DFT results

According to r2SCAN meta-GGA, Zr4RhPd3 (Pm) has a L* (CIELAB colour) of 77, a CIE a* of -1, a colour coordinate b* of 7 and a C*$_{ab}$ of 7.
At the r2SCAN meta-GGA level, CaLa$_2$Rh$_4$As$_3$ (P$\bar{4}$m2) shows a L* (CIELAB colour) of 77, a CIE a* of 1, a colour coordinate b* of 1 and a C*$_{ab}$ of 1.
According to r2SCAN meta-GGA, ZrGeTe (P4/nmm) has a L* (CIELAB colour) of 70, a CIE a* of -3, a colour coordinate b* of -4 and a C*$_{ab}$ of 4.
According to r2SCAN meta-GGA, Ti$_4$ZnSbN$_2$ (P$\bar{6}$m2) has a L* (CIELAB colour) of 80, a CIE a* of -2, a colour coordinate b* of 2 and a C*$_{ab}$ of 3.
At the r2SCAN meta-GGA level, Sr$_3$Mg$_4$In$_4$ (Immm) shows a L* (CIELAB colour) of 84, a CIE a* of -4, a colour coordinate b* of 0.00 and a C*$_{ab}$ of 4.
At the r2SCAN+rVV10 level, SrAg5Te4 (Immm) shows a L* (CIELAB colour) of 58, a CIE a* of 1, a colour coordinate b* of -7 and a C*$_{ab}$ of 7.
According to r2SCAN meta-GGA, Ta$_2$Ru$_5$B$_2$As (P4/mbm) has a L* (CIELAB colour) of 78, a CIE a* of 0.00, a colour coordinate b* of 0.00 and a C*$_{ab}$ of 0.00.
According to r2SCAN+rVV10, Y$_3$Sb$_2$Se (Immm) has a L* (CIELAB colour) of 65, a CIE a* of -3, a colour coordinate b* of -3 and a C*$_{ab}$ of 4.
At the r2SCAN+rVV10 level, Y4Te3S (Cmmm) shows a L* (CIELAB colour) of 65, a CIE a* of 5, a colour coordinate b* of 16 and a C*$_{ab}$ of 17.
At the r2SCAN meta-GGA level, CaIn$_2$Ge (P4/mmm) shows a L* (CIELAB colour) of 90, a CIE a* of 1, a colour coordinate b* of 2 and a C*$_{ab}$ of 2.
According to r2SCAN meta-GGA, TiTaCr (Imma) has a L* (CIELAB colour) of 82, a CIE a* of 0.00, a colour coordinate b* of 4 and a C*$_{ab}$ of 4.
At the r2SCAN meta-GGA level, Sr$_8$Rh$_5$ (Pm$\bar{3}$m) shows a L* (CIELAB colour) of 75, a CIE a* of 6, a colour coordinate b* of 7 and a C*$_{ab}$ of 9.